Calculated properties

Within rev-vdW-DF2, a sheet of TiS3 is found to have an ionization energy of 5.51 eV.